crystal & symmetry & functional & remark & total spin moment [μB per formula unit] \\
\hline
RuBiFe2O6 & R3 & PBEsol & doubtful; another spin order may be lower & 1.00 \\
Ag$_{2}$PdBr$_{6}$ & Pnnm & HSEsol & - & 0.00 \\
HgNiAsO$_{4}$ & P$\bar{1}$ & r²SCAN+U & - & 0.00 \\
MnVCo6Ga4 & C2/m & mBEEF & doubtful; another spin order may be lower & 7.19 \\
UCoAs$_{2}$ & P4/nmm & HSE06 & - & 2.60 \\
ThUC$_{2}$ & R$\bar{3}$m & r2SCAN & the magnetic order is undecided & 0.00 \\
CrPb$_{2}$ & P6$_{4}$22 & PBEsol & another spin order may be lower & 4.09 \\
Zr2VTe4 & C2/m & BEEF-vdW & other calculations of this phase find no net moment & 2.17 \\
MnHfH$_{6}$ & R$\bar{3}$m & WC & another spin order may be lower & 0.98 \\
orthorhombic LiInS$_{2}$ & - & r2SCAN & - & 0.00 \\
Ga$_{7}$Ge$_{2}$ & Amm2 & r2SCAN & - & 0.00 \\
LaPtHg$_{6}$ & Cmmm & r2SCAN & - & 0.00 \\